Calculated properties

1. Mg3CuGa2 (Pnma, orthorhombic): DFT (r2SCAN) EFG tensor eigenvalue V_zz for Cu 3.29 ×10²¹ V/m², η_Q(Cu) 0.07, Cu quadrupolar coupling constant C_Q (absolute value) 17.5 MHz, highest pure quadrupole resonance frequency of copper 8.76 MHz
2. C22H38Cl2O8P2Pt (P-1): r2SCAN+rVV10 EFG tensor eigenvalue V_zz for P 9.77 ×10²¹ V/m², η_Q(P) 0.62, EFG tensor eigenvalue V_zz for Cl 23.6 ×10²¹ V/m², η_Q(Cl) 0.18, Cl quadrupolar coupling constant C_Q (absolute value) 46.7 MHz, highest pure quadrupole resonance frequency of chlorine 23.5 MHz
3. Ba5InAl5 (P-6m2): DFT (r2SCAN) EFG tensor eigenvalue V_zz for In -4.43 ×10²¹ V/m², η_Q(In) 0.00, In quadrupolar coupling constant C_Q (absolute value) 82.6 MHz, highest pure quadrupole resonance frequency of indium 13.8 MHz
4. Tl2HgZn2I6 (P-1, triclinic): r2SCAN+rVV10 EFG tensor eigenvalue V_zz for Tl -7.89 ×10²¹ V/m², η_Q(Tl) 0.93, EFG tensor eigenvalue V_zz for Zn -4.07 ×10²¹ V/m², η_Q(Zn) 0.77, Zn quadrupolar coupling constant C_Q (absolute value) 12.0 MHz, highest pure quadrupole resonance frequency of zinc 3.30 MHz
5. LaAg5Al7 (Imm2, orthorhombic): DFT (r2SCAN) EFG tensor eigenvalue V_zz for La -1.92 ×10²¹ V/m², η_Q(La) 0.19, La quadrupolar coupling constant C_Q (absolute value) 9.56 MHz, highest pure quadrupole resonance frequency of lanthanum 2.04 MHz
6. K4MgU3O12 (Im-3m): DFT (r2SCAN) EFG tensor eigenvalue V_zz for K -0.52 ×10²¹ V/m², η_Q(K) 0.00, K quadrupolar coupling constant C_Q (absolute value) 0.752 MHz, highest pure quadrupole resonance frequency of potassium 0.376 MHz, EFG tensor eigenvalue V_zz for Mg 0.00 ×10²¹ V/m², EFG tensor eigenvalue V_zz for U 25.6 ×10²¹ V/m²
7. Ca2AgAu6 (P-3m1): DFT (r2SCAN) EFG tensor eigenvalue V_zz for Ca 0.73 ×10²¹ V/m², η_Q(Ca) 0.00, Ca quadrupolar coupling constant C_Q (absolute value) 0.724 MHz, highest pure quadrupole resonance frequency of calcium 0.155 MHz, EFG tensor eigenvalue V_zz for Ag -9.07 ×10²¹ V/m², η_Q(Ag) 0.00
8. K3MgBr6 (Cmc21, orthorhombic): r2SCAN+rVV10 EFG tensor eigenvalue V_zz for Mg 0.28 ×10²¹ V/m², η_Q(Mg) 0.22, Mg quadrupolar coupling constant C_Q (absolute value) 1.36 MHz, highest pure quadrupole resonance frequency of magnesium 0.405 MHz